r2SCAN run on barium strontium iridium oxide (Ba2SrIrO6) in Fm-3m, cubic (remark: other calculations of this phase find no net moment) finished: magnetic moment per formula unit = 3.0 μB
PBEsol run on yttrium palladium silicide (YPd2Si2) in I4/mmm, tetragonal finished: magnetic moment = 0.00 μB per formula unit
r2SCAN+rVV10 run on V-Bi compound VBi in Cmcm, orthorhombic finished: net moment = 0.00 μB/formula unit
r2SCAN+rVV10 run on Pd3Ga4Sn3 in Im-3m finished: net moment = 0.00 μB/formula unit
r2SCAN+rVV10 run on Mg2AsI in R-3m finished: total magnetic moment per formula unit = 0.00 μB
HSEsol run on SrRuTeO6 in P312, trigonal (remark: other calculations of this phase find no net moment) finished: total spin moment = 2.00 μB per formula unit
r2SCANh run on Mg8Hg8Si16BiAs31 in P1, triclinic finished: magnetic moment = 0.00 μB/formula unit
PBEsol run on rhombohedral lanthanum orthoferrite (remark: other calculations of this phase find no net moment) finished: total spin moment = 3.35 μB per formula unit
LDA run on FeBNP in P-6m2, hexagonal (remark: not the ground state) finished: net magnetic moment = 1.26 μB per formula unit
TM run on zinc manganese chromium oxide (ZnMn2CrO6) in R3, rhombohedral (remark: another spin order may be lower) finished: total spin moment per formula unit = 4.0 μB
PBE run on yttrium arsenide (Y7As3) in P63mc, hexagonal finished: total magnetic moment = 0.53 μB per formula unit
r2SCAN run on LiNiAs in Pnma finished: net moment per formula unit = 0.00 μB
r2SCAN run on HfTiAu in P4/nmm finished: net moment per formula unit = 0.00 μB
r2SCAN run on Mn-Al compound Mn5Al2 in R-3m, rhombohedral (remark: another spin order may be lower) finished: total magnetic moment per formula unit = 12.66 μB
r2SCAN run on Zr2ON2 in Fddd, orthorhombic finished: magnetic moment = 0.00 μB per formula unit
r2SCAN run on lanthanum palladium germanide (LaPd2Ge3) in I4/mmm, tetragonal finished: magnetic moment per formula unit = 0.00 μB